Within r²SCAN, Au₂Zn₂Sb (I4/mmm) (remark: metallic, and in good metals electrons carry most of the heat) is found to have a B/G ratio of 6.29, a longitudinal sound velocity vL of 3.25 km s⁻¹, a speed of sound (transverse waves) of 1.18 km s⁻¹, a vm of 1.34 km s⁻¹, a Debye temperature of 150 K and a theoretical minimum κL of 0.44 W/(m K).
NiPtO₃ (R3̄) was studied in r²SCAN, where its phonon mean-free-path at a normalised accumulated thermal conductivity of 0.5 at 300 K (Peierls–Boltzmann equation, r²SCAN) equals 132.3 nm and its fractional four-phonon contribution to the inverse lifetime of heat-carrying phonons at 300 K from Boltzmann transport theory at the r2SCAN level equals 4.4 %.
The (111) surface of Tl2PtCl6 (Fm-3m) (16.8 Å film) was studied in PET-OMat-S (machine-learned potential), where its specific surface energy equals 0.04 J m-2.
Within r²SCAN, La₂RhAuCd₄ (Amm2) is found to have a number of 5d electrons per gold atom in filled states of 9.6, an occupied Au 5d band center relative to the Fermi level of -5.19 eV, a number of 4d electrons per cadmium atom in filled states of 9.9 and an occupied Cd 4d band center relative to the Fermi level of -8.99 eV.
CaIr₄Bi₁₂ (Im3̄) was studied in r2SCAN+rVV10, where its interband imaginary permittivity ε″ at 3 eV equals 18 and its interband imaginary permittivity ε″ at 5 eV equals 7.3.
Within GGA-PBEsol, Cu₂CdPbSe₂Te₂ (Fmm2) (under 2 GPa pressure) is found to have a frequency of the lowest Γ-point optical mode (negative values denote imaginary frequencies) of 36.49 1/cm.
HfNbCAs (P6₃mc) was studied in r²SCAN, where its modulus of rigidity equals 134 GPa, its Young's modulus E equals 328 GPa, its Poisson's ratio (μ) equals 0.23, its volumetric mass density equals 9.92 g/cm^3, its hydrostatic bulk modulus equals 198 GPa and its universal anisotropy index A^U equals 0.25.
Within r²SCAN, RuIn4 (Im-3m) is found to have a volume-specific absorption cross-section σ_abs/V of a small sphere in H₂O (400–700 nm) of 11 μm²/μm³ and a volume-specific absorption cross-section σ_abs/V of a small sphere in H₂O (700–1350 nm) of 9.4 μm²/μm³.
2H-tungsten(IV) telluride (P6₃/mmc) (elements: metals) was studied in r2SCAN+rVV10, where its lowest antisite pair formation energy equals 6.13 eV.
C₇H₈MnO₇ (P3₂21) was studied in r2SCAN+rVV10 (remark: without LO-TO splitting), where its maximum zone-center phonon frequency (no LO-TO splitting) equals 3805 1/cm.
Within r²SCAN, a (001)-oriented surface of aragonite calcium carbonate (Pnma) is found to have a specific surface energy of 0.65 J m-2. Measurements on CaCO3 (R-3c) find a surface energy of 0.23 J/m² (single crystal, solid-vapour).
Within r²SCAN, La₂RhGa₈ (P4/mmm) is found to have an interband imaginary permittivity ε″ at 3 eV of 10 and an interband imaginary permittivity ε″ at 5 eV of 8.2.